Simulation summary

## Zr3O3N2 in Cmcm, C on O's site, site 4c at 0 0.75 0.25
r²SCAN with HSE06 band edges results
remark: further charges may be stable
transition level (+2/+4) above E<sub>v</sub>: 1.80 eV
transition level (+2/+4) below E<sub>c</sub>: 2.28 eV
transition level (-2/+2) above E<sub>v</sub>: 1.88 eV
transition level (-2/+2) below E<sub>c</sub>: 2.19 eV

## Cu<sub>3</sub>Ni in C2/m, no. 12, neutral interstitial He atom (He<sub>i</sub>), 32-site supercell, μ_Cu at the Cu-rich limit
BLYP results
remark: doubtful: it includes the strain energy of another functional's geometry
ΔE<sub>f</sub>: 4.71 eV

## Sn<sub>2</sub>Ge<sub>2</sub>Se<sub>3</sub>Te in Pm, no. 6, +4.5% uniaxial deformation along [010], cell otherwise fixed
rVV10 results
lowest zone-center optical phonon frequency (negative if imaginary): 20.48 1/cm

## Cu2MnS3 in Fdd2
r2SCAN meta-GGA results
mean net atomic charge of Cu from Bader analysis: 0.64 e
mean net atomic charge of Mn from Bader analysis: 1.24 e
mean net atomic charge of S from Bader analysis: -0.84 e

## TiAg<sub>2</sub>BaSe<sub>3</sub>S in P1, no. 1
HSE06 hybrid DFT results
theoretical band gap: 1.34 eV

## ScPoBr in Pmmn, no. 59
r²SCAN+rVV10 results
energy above the convex hull: 32 meV/atom
cohesive energy (E<sub>coh</sub>): 4.17 eV/atom
theoretical density: 5.84 g/cm3
E<sub>form</sub> (SOC): -1.390 eV/atom

## CdRbSbF<sub>6</sub> in P312, no. 149
r²SCANh results
theoretical band gap: 4.83 eV

## C<sub>8</sub>H<sub>6</sub>CdCl<sub>2</sub>N<sub>4</sub> in Cmcm, no. 63
HSE06 hybrid DFT results
optical dielectric constant: 3.07
RI: 1.75
n<sub>max</sub> − n<sub>min</sub>: 0.351
below-gap reflectance: 0.075
electronic part of the polarisability (α<sub>el</sub>): 24.4 Å³ per formula unit

## In<sub>x</sub>Ga<sub>1−x</sub>Sb (x = 0.1875)–In<sub>0.1875</sub>Al<sub>0.8125</sub>As<sub>0.1875</sub>Sb<sub>0.8125</sub> heterointerface on In<sub>0.1875</sub>Al<sub>0.8125</sub>As<sub>0.1875</sub>Sb<sub>0.8125</sub>(001)
HSE06 + spin-orbit coupling results
band offset CBM(In<sub>0.1875</sub>Al<sub>0.8125</sub>As<sub>0.1875</sub>Sb<sub>0.8125</sub>) − CBM(In<sub>0.1875</sub>Ga<sub>0.8125</sub>Sb): 0.569 eV
band offset VBM(In<sub>0.1875</sub>Ga<sub>0.8125</sub>Sb) − VBM(In<sub>0.1875</sub>Al<sub>0.8125</sub>As<sub>0.1875</sub>Sb<sub>0.8125</sub>): 0.483 eV
theoretical E<sub>g</sub>(In<sub>0.1875</sub>Ga<sub>0.8125</sub>Sb): 0.404 eV

## Na<sub>2</sub>CsP in R-3m, no. 166
r2SCAN meta-GGA results
heat of formation: -0.39 eV/atom

## Rh<sub>3</sub>ZrGe<sub>2</sub> in P6<sub>3</sub>/mmc, no. 194
r2SCAN meta-GGA results
Fermi velocity (RMS average): 5.29 10⁵ m/s

## KYS<sub>2</sub>(10-11) [R-3m] on a MoTe<sub>2</sub>(0001) [P6<sub>3</sub>/mmc] substrate, lattice match 2
r²SCAN+rVV10 with HSE06 band edges results
band offset VBM(KYS<sub>2</sub>) − VBM(MoTe<sub>2</sub>): -0.789 eV
band offset CBM(KYS<sub>2</sub>) − CBM(MoTe<sub>2</sub>): 1.25 eV

## Ta4C3 in R3m, (10-11) surface, ending in Ta over C, Ta, Ta and C
r2SCAN meta-GGA results
work function φ: 3.95 eV

## TaWC2 in P-6m2, (11-20) surface, 5.9 Å film
GGA-PBEsol results
density of states N(E) averaged over approximately E<sub>F</sub> ± 0.2 eV: 0.659 states/eV per atom

## Sn<sub>3</sub>Se<sub>2</sub>S<sub>2</sub> in C2/m, no. 12, 300 K
r²SCAN+rVV10 results
median phonon mean free path for heat conduction: 17 nm
median group speed of heat-conducting phonon modes: 1.6 km s⁻¹
median relaxation time of heat-carrying phonons: 11 ps

## AlTh<sub>2</sub> in I4/mcm, no. 140
r2SCAN meta-GGA results
bulk modulus: 70 GPa

## RbNb2PSe10 in Pc
r²SCAN+rVV10 results
C<sub>11</sub>: 29.4 GPa
C<sub>12</sub>: 9.9 GPa
C<sub>13</sub>: 15.5 GPa
C<sub>22</sub>: 30.3 GPa
C<sub>23</sub>: 14.2 GPa
C<sub>33</sub>: 79.7 GPa

## Pd5Au4Bi in P4/mmm, (110) surface, 7.1 Å film
r²SCAN+SOC results
remark: doubtful: the cells may differ in a second way, such as a distortion that only some of them made, so their differences needn't come from the stated change
work function φ: 4.99 eV

## CuAu5 in Amm2
r2SCAN meta-GGA results
Cu–Au nearest-neighbor distance: 2.73 angstrom
smallest gold–gold separation d<sub>min</sub>: 2.78 angstrom

## Rb2TlNpBr6 in P21/c
r²SCAN+rVV10 results
effective DOS N<sub>v</sub> (T = 300 K): 5.1e+20 cm^-3
splitting between the top valence band and the next same-spin band: 0.00 eV
E<sub>VBM</sub> − E<sub>VBM</sub>(opposite spin): 1.58 eV

## Li3CmBi2 in P-3m1
r2SCAN meta-GGA results
CIELAB lightness L*: 71
CIE a*: 1
color parameter b*: -2
chroma (C*<sub>ab</sub>): 2

## C8H20Cu3N2O14P4 in P-1
r²SCAN+rVV10 results
N-projected mean phonon frequency: 791 1/cm
H-projected mean phonon frequency: 1707 1/cm
Cu-projected mean phonon frequency: 210 1/cm
C-projected mean phonon frequency: 819 1/cm
P-projected mean phonon frequency: 612 1/cm
O-projected mean phonon frequency: 501 1/cm

## SnCo<sub>2</sub>Zr<sub>6</sub> in Immm, no. 71
r2SCAN meta-GGA results
magnetic moment per atom: 0.21 μB/atom

## PrK<sub>2</sub>Br<sub>5</sub> in Pnma, no. 62, 300 K
r²SCAN+rVV10 results
50% thermal conductivity accumulation frequency at 100 nm grain size: 28 1/cm
90% thermal conductivity accumulation frequency at 100 nm grain size: 96 1/cm